optB86b-vdW predicts that Ag5F4Br [I4/m] has a density of states within about 0.4 eV of the Fermi level of 0.294 states/eV per atom.
r²SCAN+rVV10 predicts that K2TeCl5 [Cmcm] has a nearest neighbours (Te–Cl) of 2.50 Å and a nearest neighbours (K–Cl) of 3.05 Å.
SOGGA predicts that Hf2C [P-3m1] has a volume of 16.0 Å³/atom.
HSE06 gives a random alloy of CaV0.5Rh1.5O4 [Pnma] a calculated band gap of 2.57 eV.
r²SCAN+rVV10 predicts that C24H26N4 [P-1] has an elastic constant (C24) of -6.1 GPa, an elastic constant (C25) of -5.7 GPa, an elastic constant (C26) of 6.3 GPa, an elastic constant (C34) of 0.3 GPa, an elastic constant (C35) of 2.3 GPa and an elastic constant (C36) of 1.0 GPa.
r²SCAN predicts that LaAg4Sn [F-43m] has a colour CIELAB (L*) of 87, a colour CIELAB (a*) of -1, a colour CIELAB (b*) of 4 and a colour CIELAB (C*) of 4.
r²SCAN+rVV10 gives CsAg3ZrSe4 [P-43m] a mean Bader basin volume (Cs) of 40.5 Å³, a mean Bader basin volume (Ag) of 27.5 Å³, a mean Bader basin volume (Zr) of 14.9 Å³ and a mean Bader basin volume (Se) of 36.8 Å³.
r²SCAN with HSE06 band edges gives Mn(Zn) in K2Zn(H2P2O7)2·2H2O [P-1] a zero phonon line (electron capture at charge +1) of 4.38 eV, a relaxation energy (electron capture at charge +1) of 1.75 eV, a mean phonon energy (electron capture at charge +1) of 103 meV, a classical barrier to nonradiative capture (electron capture at charge +1) of 0.98 eV, an emission peak if radiative (electron capture at charge +1) of 2.62 eV and an emission width at 300 K (electron capture at charge +1) of 1.02 eV.
r²SCAN gives Hf2Pd3Zn2 [C2/m] a permittivity at 633 nm (ε1) of -4.1 and a permittivity at 633 nm (ε2) of 16.
r²SCAN gives CaCuMg14O16 [Pmmm] a highest phonon frequency of 720 cm-1, a highest longitudinal phonon frequency at gamma of 706 cm-1, a mean phonon frequency of 379 cm-1, a Debye temperature of the mean phonon frequency of 728 K, a widest phonon gap of 8 cm-1 and a zero point energy of 70.5 meV/atom.
HSE06 predicts that La2ZnAl3 [R-3m] (on the lattice of Sc2ZnAl3) has a calculated band gap of 0.00 eV.
r²SCAN predicts that WIr [Cmmm] has a density of 20.74 g/cm³, a mean distance to the nearest neighbour of 2.663 Å, a lattice constant a of 6.523 Å, a lattice constant b of 6.642 Å, a lattice constant c of 2.780 Å and a mean distance from the W site to its 11 nearest neighbours of 2.745 Å.
r²SCAN gives ordered V3W0.5Mo0.5 [Amm2] an elastic constant (C44) of 44.7 GPa, an elastic constant (C55) of 87.1 GPa and an elastic constant (C66) of 42.5 GPa.
r²SCAN + spin-orbit coupling gives SrAlSnH [P3m1] a valence split off energy of 0.37 eV, a valence spin splitting of 0.00 meV, a conduction spin splitting of 0.00 meV and a conduction spin splitting coefficient α of 0.11 eV Å.
r²SCAN+U+rVV10 predicts that RbCrCl3 [C2/c] has a mean field temperature of 168 K, a Curie Weiss temperature of -172 K and a magnon bandwidth of 22 meV.
r²SCAN predicts that Ba3Sr2Pd [Immm] has a quadrupole coupling size (Pd) of 5.52 MHz and a highest NQR line (Pd) of 1.58 MHz.
r²SCAN+rVV10 predicts that C6H14CuO8 [P2_1/c] has a field gradient Vzz (Cu) of -19.5 ×10²¹ V/m², a field gradient's asymmetry (Cu) of 0.26, a quadrupole coupling size (Cu) of 104 MHz and a highest NQR line (Cu) of 52.6 MHz.
r²SCANh gives AgCu2SbTe4 [I-42m] a calculated least direct gap of 0.28 eV, a density of 6.12 g/cm³ and an energy above competing phases of 3 meV/atom.
r²SCAN predicts that LaScPt [P4/nmm] has a plasma frequency of 4.08 eV, a rms Fermi velocity of 3.91 ×10⁵ m/s, a resistivity times mean free path of 12.1 ×10⁻¹⁶ Ω m², a lowest plasma frequency of 3.44 eV, a highest plasma frequency of 5.11 eV and a resistivity times mean free path along best axis of 8.03 ×10⁻¹⁶ Ω m².
PBEsol predicts that CsAgSe [Cmcm] (remark: without LO-TO splitting) has a highest zone-center phonon frequency of 271 cm-1.
r²SCAN+rVV10 predicts that Y6C3Te2 [C2/m] has a volume of 23.3 Å³/atom.
r²SCAN+rVV10 predicts that RbAg3ZrS4 [P-43m] has an electrons per atom (filled shells, Rb 4p) of 6.0, a band centre from the valence band top (filled shells, Rb 4p) of -10.21 eV, an electrons per atom (filled shells, Ag 4d) of 9.8, a band centre from the valence band top (filled shells, Ag 4d) of -3.17 eV, an electrons per atom (filled shells, Zr 4d) of 2.9 and an electrons per atom (filled shells, S 3p) of 4.8.
SCAN+rVV10 predicts that Hf2NbAl [P4/mmm] has a density of states within about 0.2 eV of the Fermi level of 1.113 states/eV per atom and a mean Fermi velocity of 2.971 10⁵ m/s.
rVV10 gives SnReS2Se2 [Pm] (at 4 GPa) a density of states within about 0.2 eV of the Fermi level of 0.634 states/eV per atom.
r²SCAN+rVV10 predicts that the (101) surface of La3ZnO [Imma] (ending in La over La2O2) has a work function of 2.88 eV.
r²SCAN gives Ca2Pt3AlSi4 [P-4m2] a resistivity times mean free path along worst axis of 20.9 ×10⁻¹⁶ Ω m².
r²SCAN+rVV10 predicts that C28H28N2NiO2S4 [P-1] has an effective density of valence states at 300 K of 4.3e+20 per cm³, a distance to the next valence band of its spin of 0.38 eV and a distance to the valence top of the other spin of 0.80 eV.
r²SCAN with HSE06 band edges predicts that Ti on Ta's site in AlTaO4 [C2/m] (in the growth that favours it most) has a formation energy with Fermi level at valence band top (charge +2) of 0.31 eV, a formation energy with Fermi level at valence band top (charge 0) of 1.89 eV and a formation energy with Fermi level at valence band top (charge -1) of 3.20 eV.
r²SCAN gives scheelite-type ScVO4 [I41/a] a density of 4.25 g/cm³ and a cohesive energy of 6.46 eV/atom. When ScVO4 (I41/amd) is measured, the density is 3600 kg/m³.
r²SCAN gives MnPt12Al3 [P4/mmm] a states at the Fermi level of 0.74 per eV per atom.
r²SCAN+rVV10 gives Rb3K3Se4S2 [P-62m] an energy above hull of 13 meV/atom, a cohesive energy of 2.96 eV/atom and a density of 3.00 g/cm³.
DD-RSH-CAM with spin-orbit coupling gives LuAP [Pnma] a calculated band gap of 9.05 eV.